{"formula": "Cu3ZrO4", "sg": "P-1", "xc": "DFT-r2SCAN", "ΔE_f [eV per atom]": -1.62}
{"formula": "Pt4InP", "sg": "P4/mmm", "case": "neutral In vacancy, 24-atom cell, from the pure elements", "xc": "DFT-r2SCAN", "formation enthalpy [eV]": 3.74}
{"formula": "beta-silicon nitride", "case": "Hf-on-Si substitution paired with antisite Si on the N sublattice", "xc": "DFT-HSE06", "remark": "some electrons of Hf_Si–Si_N(-3) may be the host's own; shallow levels aren't counted", "lowest stable q [e]": -3}
{"formula": "alpha-lithium hexafluoroaluminate", "case": "300 K", "xc": "DFT-r2SCAN", "phonon frequency below which 50% of the heat is carried [1/cm]": 67, "phonon frequency below which 90% of the heat is carried [1/cm]": 184}
{"formula": "(110)-oriented YNi₄Si surface", "sg": "Cmmm, orthorhombic", "xc": "DFT-r2SCAN", "molecular N₂ adsorption energy (DFT, r2SCAN) [eV]": -1.90}
{"formula": "Rh₂AgB", "sg": "R3m, rhombohedral", "xc": "DFT-r2SCAN", "calculated electronic band gap [eV]": 0.00}
{"formula": "monolayer GeBi₂Te₄ stacked on monolayer GaS", "xc": "r²SCAN+rVV10 with HSE06 band edges", "remark": "this method failed a lab check: barrier for holes", "barrier height for holes going from the bottom layer to the top layer [eV]": -1.45}
{"formula": "MgZn4Te5", "sg": "I-4m2", "xc": "DFT-r2SCAN", "lowest optical-branch frequency at the BZ center (negative for an imaginary mode) [1/cm]": 38.58, "lattice thermal conductivity at 300 K, averaged over x, y and z [W/m-K]": 12.67, "basal-plane (⊥ c) lattice thermal conductivity at T = 300 K [W/m-K]": 14.48, "average κ_L at 300 K (isotopically pure) [W/m-K]": 13.10}
{"formula": "Ti4IrCo", "sg": "P4/mmm", "xc": "MGGAC", "remark": "doubtful", "net spin moment [μB/atom]": 0.09}
{"formula": "CoGa₂Se₄", "sg": "I4̄2m, tetragonal", "case": "(001)-plane biaxial strain: +1.5%", "xc": "HISS", "calculated electronic band gap [eV]": 2.70}
{"formula": "CrCoH", "sg": "Pmma", "xc": "DFT-r2SCAN", "ΔE_f [eV per atom]": 0.08}
{"formula": "orthorhombic ZrGeTe₄(010)/cubic Si(110) interface", "xc": "r²SCAN+rVV10 with HSE06 band edges", "barrier height for holes going from the film to the substrate [eV]": 0.106, "barrier height for electrons going from the substrate to the film [eV]": -0.371}
{"formula": "BaCuTe2O7", "sg": "Ama2", "case": "neutral O vacancy, site 4b at 0.25 0.48 0.97, O-rich", "xc": "DFT-r2SCAN", "unrelaxed defect formation energy [eV]": 3.03, "net magnetic moment change Δμ [Bohr magnetons]": 0.0}
{"formula": "Pd₃In₂S₂", "sg": "R3̄m, rhombohedral", "xc": "DFT-r2SCAN", "ħω_p [eV]": 2.51, "RMS Fermi velocity [×10⁵ m/s]": 3.31, "product of electrical resistivity ρ and carrier mean free path λ [×10⁻¹⁶ Ω m²]": 31.2, "smallest intraband plasma frequency [eV]": 2.11, "plasma frequency along the direction where it is highest [eV]": 2.70, "resistivity–mean free path product along the best axis [×10⁻¹⁶ Ω m²]": 27.7}
{"formula": "SrLaMg₂", "sg": "P4/mmm, tetragonal", "xc": "DFT-r2SCAN", "width of the energy range where the principal components of Re ε differ in sign [eV]": 0.00, "average imaginary part of the interband relative permittivity (800–2500 nm)": 33}
{"formula": "orthorhombic dicobalt phosphide", "xc": "DFT-r2SCAN", "maximum integrated spin magnetization within an atomic sphere [Bohr magnetons]": 1.23, "energy of the lowest competing magnetic order relative to the lowest altermagnetic order [meV per magnetic atom]": -0.6}
{"formula": "RbKOs₂O₈", "sg": "I4̄m2, tetragonal", "xc": "DFT-r2SCAN", "saturation magnetization [T]": 0.096}
{"formula": "BaLa₂O₄", "sg": "Fd3̄m, cubic", "xc": "phonons at Γ and the response to a field (r²SCAN)", "relative permittivity ε_r (static, AMSET input)": 18.3, "effective polar optical phonon energy ħω_po [meV]": 57}
{"formula": "Ag₂Al₂Se₃S", "sg": "C2, monoclinic", "xc": "DFT-r2SCAN", "ω_LO,max [1/cm]": 457}
{"formula": "indium phosphide", "case": "diffusion of interstitial He, zinc-blende, q=0", "xc": "CCSD(T) embedded in RPA+", "remark": "The region's orbitals weren't clearly set apart from the rest in both structures, so the two regions may not be alike", "three-dimensional diffusion barrier [eV]": 0.55}
{"formula": "Cu10Te4S13", "sg": "Cm", "case": "interstitial S", "xc": "r²SCAN with HSE06 band edges", "(1+/2+) double donor level above the valence band [eV]": 0.04, "(1+/2+) double donor level below the conduction band [eV]": 1.21}
{"formula": "Sn₂TiSe₅Te", "sg": "P3m1, trigonal", "xc": "r²SCAN+rVV10", "ΔE_f [eV per atom]": -0.63}
{"formula": "Cu₁.₅Au₀.₅O", "sg": "Pn3̄m, cubic", "case": "randomly substituted solid solution", "xc": "DFT-HSE06", "calculated electronic band gap [eV]": 1.69}
{"formula": "MoSSe monolayer (Se side down) supported on CoSi₂(110)", "xc": "r²SCAN+rVV10", "unrelaxed work of separation W_sep [J/m²]": 0.581, "interfacial spacing [Å]": 2.91, "contact work function [eV]": 5.04, "change in vacuum level upon adsorption of the 2D material [eV]": 0.164}
{"formula": "Ga₈SbAs₇", "sg": "F4̄3m, cubic", "case": "As interstitial, growth conditions giving the lowest defect formation energy", "xc": "r²SCAN with HSE06 band edges", "E_f(q = +3, E_F = E_VBM) [eV]": 3.92, "E_f(q = +2, E_F = E_VBM) [eV]": 3.75, "E_f(q = +1, E_F = E_VBM) [eV]": 3.74, "E_f(q = -1, E_F = E_VBM) [eV]": 4.52}
{"formula": "C₆H₆Cl₂FeN₂S₂", "sg": "C2/c, monoclinic", "xc": "r²SCAN+rVV10", "ΔE_f [eV per atom]": -0.17}
{"formula": "LaHPo", "sg": "P-6m2", "case": "Po vacancy", "xc": "r²SCAN with HSE06 band edges", "remark": "further charges may be stable", "unpaired electron count at charge +2": 0.00, "unpaired electron count at charge +1": 1, "unpaired electron count at charge 0": 0.00}
{"formula": "MgCd2Br6", "sg": "C2/m", "xc": "DFT-HSE06", "calculated minimum vertical gap between the valence and conduction bands [eV]": 4.37, "calculated band-gap energy (incl. SOC) [eV]": 4.18}
{"formula": "MoSSe monolayer (Se side down) supported on TiN(100)", "xc": "r²SCAN+rVV10", "unrelaxed work of separation W_sep [J/m²]": 0.627, "interfacial spacing [Å]": 3.08, "contact work function [eV]": 2.86, "change in vacuum level upon adsorption of the 2D material [eV]": 1.78}
{"formula": "SrMnSbO₆", "sg": "P312, trigonal", "case": "600 K", "xc": "r²SCAN+U", "phonon thermal conductivity [W/m-K]": 1.6, "monoisotopic lattice thermal conductivity [W/m-K]": 1.6, "phonon thermal conductivity for a grain size of 100 nm [W/m-K]": 1.4, "thermal diffusivity of the lattice [mm²/s]": 0.56, "C_V per unit volume [MJ/(m³ K)]": 2.81, "mode-heat-capacity-weighted average anharmonic linewidth as a percentage of frequency": 5.2}
{"formula": "tin tungstate", "sg": "P2₁/c, monoclinic", "xc": "DFT-r2SCAN", "Pugh's ratio B/G": 1.97, "speed of longitudinal sound waves [km/s]": 3.75, "transverse sound velocity [km/s]": 2.06, "average sound velocity [km/s]": 2.30, "θ_D [K]": 280, "minimum phonon thermal conductivity [W/m-K]": 0.73}
{"formula": "a-C:H (5 at.% H, density 3.254 g/cm³)", "xc": "r²SCAN+rVV10", "remark": "a learned potential made the glass; the glass is under strong stress", "k_min(300 K) in the Cahill-Pohl model [W/m-K]": 1.8, "high-T Cahill-Watson-Pohl minimum thermal conductivity [W/m-K]": 6.4, "longitudinal wave velocity [km/s]": 16.3, "transverse sound velocity [km/s]": 10.4}